First-principles data

## CaZrV₂O₈ (space group I4̄m2, No. 119)
r2SCAN meta-GGA results
bulk over shear modulus: 2.60
longitudinal sound speed: 7.48 km/s
transverse sound speed: 3.78 km/s
mean sound speed: 4.23 km/s
Debye temperature: 542 K
minimum lattice thermal conductivity: 1.5 W/(m K)

## La₄Ru₃ (space group C2/m, No. 12)
r2SCAN meta-GGA results
remark: metallic, and in good metals electrons carry most of the heat
bulk over shear modulus: 4.96
longitudinal sound speed: 3.08 km/s
transverse sound speed: 1.23 km/s
mean sound speed: 1.39 km/s
Debye temperature: 142 K
minimum lattice thermal conductivity: 0.36 W/(m K)

## C10H10ClNO3 (space group P21)
r2SCAN+rVV10 results
bulk over shear modulus: 2.70
longitudinal sound speed: 3.68 km/s
transverse sound speed: 1.83 km/s
mean sound speed: 2.06 km/s
Debye temperature: 291 K
minimum lattice thermal conductivity: 0.92 W/(m K)

## CaCrRhP₂ (space group I4̄m2, No. 119)
r2SCAN meta-GGA results
remark: metallic, and in good metals electrons carry most of the heat
bulk over shear modulus: 1.45
longitudinal sound speed: 6.31 km/s
transverse sound speed: 3.78 km/s
mean sound speed: 4.18 km/s
Debye temperature: 495 K
minimum lattice thermal conductivity: 1.2 W/(m K)

## Sr₄As₂O (space group I4/mmm, No. 139)
r2SCAN+rVV10 results
bulk over shear modulus: 1.44
longitudinal sound speed: 4.75 km/s
transverse sound speed: 2.85 km/s
mean sound speed: 3.15 km/s
Debye temperature: 313 K
minimum lattice thermal conductivity: 0.64 W/(m K)

## perovskite manganese metastannate (space group Pnma, No. 62)
r2SCAN+U results
bulk over shear modulus: 2.18
longitudinal sound speed: 6.77 km/s
transverse sound speed: 3.61 km/s
mean sound speed: 4.03 km/s
Debye temperature: 532 K
minimum lattice thermal conductivity: 1.5 W/(m K)

## CaAuIn (space group P6̄2m, No. 189)
r2SCAN meta-GGA results
remark: metallic, and in good metals electrons carry most of the heat
bulk over shear modulus: 2.75
longitudinal sound speed: 3.38 km/s
transverse sound speed: 1.68 km/s
mean sound speed: 1.88 km/s
Debye temperature: 195 K
minimum lattice thermal conductivity: 0.45 W/(m K)

## Sr₃LaMn₂W₂O₁₂ (space group P1, No. 1)
r2SCAN+U results
bulk over shear modulus: 2.31
longitudinal sound speed: 5.73 km/s
transverse sound speed: 3.00 km/s
mean sound speed: 3.36 km/s
Debye temperature: 425 K
minimum lattice thermal conductivity: 1.2 W/(m K)

## CH4N3Rb (space group Pnma)
r2SCAN+rVV10 results
bulk over shear modulus: 2.08
longitudinal sound speed: 4.16 km/s
transverse sound speed: 2.25 km/s
mean sound speed: 2.51 km/s
Debye temperature: 349 K
minimum lattice thermal conductivity: 1.0 W/(m K)

## Sr2Bi2Se5 (space group P-3m1)
r2SCAN+rVV10 results
bulk over shear modulus: 1.64
longitudinal sound speed: 3.35 km/s
transverse sound speed: 1.94 km/s
mean sound speed: 2.15 km/s
Debye temperature: 207 K
minimum lattice thermal conductivity: 0.42 W/(m K)

## CaV₃O₈ (space group C2/m, No. 12)
r2SCAN+U results
bulk over shear modulus: 1.71
longitudinal sound speed: 6.09 km/s
transverse sound speed: 3.49 km/s
mean sound speed: 3.88 km/s
Debye temperature: 488 K
minimum lattice thermal conductivity: 1.3 W/(m K)

## V₃IrPt₂ (space group P4/mmm, No. 123)
r2SCAN meta-GGA results
remark: metallic, and in good metals electrons carry most of the heat
bulk over shear modulus: 1.75
longitudinal sound speed: 5.36 km/s
transverse sound speed: 3.05 km/s
mean sound speed: 3.39 km/s
Debye temperature: 419 K
minimum lattice thermal conductivity: 1.1 W/(m K)